r²SCAN run on monoclinic calcium tungstate (CaWO4) (space group P2/c), for T = 600 K finished: κL along a in a single 100 nm grain = 1.8 W m-1 K-1, κL ∥ b (within one 100 nm grain) = 1.2 W m-1 K-1, κL ∥ c (within one 100 nm grain) = 2.2 W m-1 K-1
r2SCAN+rVV10 run on Sr2ZnSbP (space group P21/m), at 300 K finished: κL along a in a single 100 nm grain = 1.0 W m-1 K-1, κL ∥ b (within one 100 nm grain) = 2.8 W m-1 K-1, κL ∥ c (within one 100 nm grain) = 1.0 W m-1 K-1
r²SCAN run on Ge2TeS (space group P21/m), at 300 K finished: κL along a in a single 100 nm grain = 1.2 W m-1 K-1, κL ∥ b (within one 100 nm grain) = 1.6 W m-1 K-1, κL ∥ c (within one 100 nm grain) = 0.44 W m-1 K-1
r²SCAN run on La2Zr2O5Se2 (space group I4/mmm), at 300 K finished: κL along a in a single 100 nm grain = 5.9 W m-1 K-1, κL ∥ b (within one 100 nm grain) = 5.9 W m-1 K-1, κL ∥ c (within one 100 nm grain) = 1.5 W m-1 K-1
r²SCAN run on monoclinic Pb2UTeO8 (space group P21/c), for T = 300 K finished: κL along a in a single 100 nm grain = 1.7 W m-1 K-1, κL ∥ b (within one 100 nm grain) = 1.8 W m-1 K-1, κL ∥ c (within one 100 nm grain) = 1.9 W m-1 K-1
r²SCAN run on monoclinic YIn3S6 (space group P21/m), for T = 600 K finished: κL along a in a single 100 nm grain = 0.84 W m-1 K-1, κL ∥ b (within one 100 nm grain) = 1.1 W m-1 K-1, κL ∥ c (within one 100 nm grain) = 0.58 W m-1 K-1
r2SCAN+rVV10 run on tetragonal BaSr3Bi2O (space group I4mm), for T = 600 K finished: κL along a in a single 100 nm grain = 1.3 W m-1 K-1, κL ∥ b (within one 100 nm grain) = 1.3 W m-1 K-1, κL ∥ c (within one 100 nm grain) = 0.42 W m-1 K-1
r2SCAN+U run on triclinic La4NiCo3O12 (space group P-1), for T = 300 K finished: κL along a in a single 100 nm grain = 3.2 W m-1 K-1, κL ∥ b (within one 100 nm grain) = 3.0 W m-1 K-1, κL ∥ c (within one 100 nm grain) = 2.4 W m-1 K-1
r²SCAN run on tetragonal La2Pd2AsPO2 (space group P4mm), for T = 300 K (remark: metallic, and in good metals electrons carry most of the heat; the lattice part leaves out scattering by electrons, so may be too high) finished: κL along a in a single 100 nm grain = 3.4 W m-1 K-1, κL ∥ b (within one 100 nm grain) = 3.4 W m-1 K-1, κL ∥ c (within one 100 nm grain) = 0.88 W m-1 K-1
r2SCAN+rVV10 run on BaAl2S4 (space group Cccm), at 300 K finished: κL along a in a single 100 nm grain = 6.9 W m-1 K-1, κL ∥ b (within one 100 nm grain) = 2.0 W m-1 K-1, κL ∥ c (within one 100 nm grain) = 1.7 W m-1 K-1
r²SCAN run on GeNb2O6 (space group Cc), at 600 K finished: κL along a in a single 100 nm grain = 1.8 W m-1 K-1, κL ∥ b (within one 100 nm grain) = 2.1 W m-1 K-1, κL ∥ c (within one 100 nm grain) = 2.7 W m-1 K-1
r2SCAN+rVV10 run on α-Hg2MoO4 (space group C2/c), at 600 K finished: κL along a in a single 100 nm grain = 1.0 W m-1 K-1, κL ∥ b (within one 100 nm grain) = 0.56 W m-1 K-1, κL ∥ c (within one 100 nm grain) = 1.2 W m-1 K-1